Simulation summary

According to r2SCAN, Ni4ZnIn in C2/m has a shear modulus of 52.0 GPa, a Young's modulus of 142 GPa, a Poisson ratio of 0.36, a density of 9.32 g/cm³, a hydrostatic bulk modulus of 169 GPa and a universal anisotropy index of 2.6.
According to HSE06, a random alloy of LaY0.625In0.375O3 in Pnma has a computed band gap with spin-orbit coupling of 5.45 eV.
At the r2SCAN level, tetragonal InRhTiMg in P4mm, #99 shows a mean interband ε2 from 800 to 2500 nm of 44.
According to r2SCAN+rVV10 with HSE06 band edges, a trigonal HfS2(0001)/monoclinic SrAl4O7(100) junction has a valence offset (film less substrate) of -0.30 eV and a conduction offset (film less substrate) of -4.04 eV.
According to r2SCAN, rhombohedral BaCO3 in R3m, #160 (remark: signs depend on the cell's orientation) has a second-harmonic coefficient (d22) of 3.46 pm/V, a second-harmonic coefficient (d33) of -1.15 pm/V and a second-harmonic coefficient (d31) of 0.49 pm/V.
At the r2SCAN level, tetragonal GaPt6Pd2 in P4_2/mnm, #136 shows a quadrupole coupling size (Ga) of 2.22 MHz and a highest NQR line (Ga) of 1.14 MHz.
According to HSE12, monoclinic Zn2GeSiN4 in Pm, #6 (on the lattice of Zn2SnSiN4) has a computed band gap of 1.96 eV.
At the HSE06 level, Pt migration by the interstitial mechanism in ZnO in P63mc (wurtzite, charge +1, unpaired electrons: 1) shows a migration barrier (within the (0 0 1) plane) of 0.66 eV.
At the HSE06 level, monoclinic NaCaBe2B2O6F in Cc, #9 shows an electronic permittivity of 2.50, a refractive index of 1.58, a birefringence of 0.079, a reflectance below the gap of 0.051 and an electronic polarisability of 10.4 Å³ per formula unit.
According to r2SCAN, tetragonal PdTaHf2 in P4/mmm, #123 has a unscreened plasma energy of free electrons of 5.17 eV, a least unscreened plasma energy over polarisations of 3.66 eV, a lowest plasmon of 18.62 eV, a plasmonic quality −ε1/ε2 at 633 nm of 0.48, a sunlight absorbed by an opaque piece of 36 % and a daylight through a 10 nm film of 24 %.
At the r2SCAN+rVV10 with HSE06 band edges level, a cubic FeS2(100)/orthorhombic SrBi2Ta2O9(100) junction shows a valence offset (film less substrate) of 1.34 eV and a conduction offset (film less substrate) of -0.16 eV.
At the r2SCAN level, orthorhombic InCuPd2 in Pmmn, #59 shows a resistivity times mean free path along worst axis of 15.9 ×10⁻¹⁶ Ω m².
At the HSE06 level, Ag2MgSbS4 in I-4 shows a computed band gap of 0.00 eV.
According to r2SCAN, rhombohedral Pd3Se2 in R32, #155 has a density of 8.38 g/cm³, an energy above competing phases of 16 meV/atom, a cohesive energy of 3.78 eV/atom and a states at Fermi level of 0.37 per eV per atom.
At the MACE-MPA-0 (machine-learned potential) level, trigonal Pb2GeSe2Te in P3m1, #156 (on the lattice of Pb2SnSe2Te) shows a lowest optical phonon at the zone centre (negative if imaginary) of 34.43 cm⁻¹.
At the r2SCAN level, monoclinic SrAsP2 in C2/m, #12 shows a mean Bader charge (Sr) of 1.46 e, a mean Bader charge (As) of -0.06 e and a mean Bader charge (P) of -0.70 e.